Calculated properties

Calculations on NaScSe2 (space group R-3m) with HSE06 hybrid DFT yield a volume of 23 Å³ per atom.
With vdW-DF2, we obtain for Na₃K₃Zn₂NiO₆ (space group P31m, trigonal) (remark: doubtful: the average over energy may be far from the value at the Fermi level itself, and can even change the other way) a density of states within about 0.4 eV of the Fermi level of 0.323 states/eV per atom.
Calculations on Au5InF8 (space group I-4m2) with r2SCAN meta-GGA yield a volume of 15 Å³ per atom.
With r2SCAN meta-GGA, we obtain for Sc₅GaS₄ (space group I4/m, tetragonal) a density of 3.82 g/cm³, an energy above competing phases of 17 meV/atom and a cohesive energy of 5.31 eV/atom.
With r2SCAN meta-GGA, we obtain for Ti₂CN (space group P4/mmm, tetragonal) a rms displacement along one axis at 0 K (Ti) of 0.037 Å, a rms displacement along one axis at 0 K (C) of 0.049 Å and a rms displacement along one axis at 0 K (N) of 0.049 Å.
Calculations on La₄As₂O₄S₅ (space group P1, triclinic) with r²SCAN shifted to the HSE06 gap yield a refractive index at 589 nm (at 44° from a) of 2.47, a refractive index at 589 nm (at 55° from c) of 2.56 and a refractive index at 589 nm (at 43° from c) of 2.68.
Calculations on wurtzite-stannite Cu₂HgGeS₄ with r²SCANh yield a calculated least direct gap of 1.04 eV, a density of 5.52 g/cm³ and an energy above competing phases of -13 meV/atom. Measurements on Cu2HgGeS4 (Pmn21) find a band gap of 1.6 eV (high-temperature orthorhombic) and a density of 5.526 g/cm³ (wurtz-stannite, 300 K, X-ray).
With Stillinger-Weber (force field), we obtain for Cd₄Hg₂S₄TeSe (space group P1, triclinic) (+4.5% biaxial strain in the (001) plane) a lowest optical phonon at the zone centre (negative if imaginary) of 61.60 cm⁻¹.
With r2SCAN meta-GGA, we obtain for KNaCmF₆ (space group P-3, trigonal) a calculated band gap of 0.3 eV.
Calculations on BaNbSbO₆ (space group P-31c, trigonal) (at 600 K) with r2SCAN meta-GGA yield a lattice thermal conductivity of 2.1 W/(m K), an isotopically pure lattice thermal conductivity of 2.1 W/(m K), a lattice thermal conductivity in 100 nm grains of 1.9 W/(m K), a lattice thermal diffusivity of 0.86 mm²/s, an isochoric heat capacity of 2.42 MJ/(m³ K) and a heat capacity weighted anharmonic linewidth percent of frequency of 4.8.
Calculations on Pb₃Si₃Ge₂ (space group Pmm2, orthorhombic) with optB88-vdW yield a longitudinal speed of sound in a polycrystal of 3.356 km/s, a transverse speed of sound in a polycrystal of 1.820 km/s and an elastic Debye temperature of 196.6 K.
With r2SCAN meta-GGA, we obtain for Ca₅Al₂ (space group R-3m, rhombohedral) an interband ε2 (0.5 eV) of 35, an interband ε2 (0.75 eV) of 34, an interband ε2 (1 eV) of 31, an interband ε2 (1.25 eV) of 24, an interband ε2 (1.5 eV) of 22 and an interband ε2 (2 eV) of 13.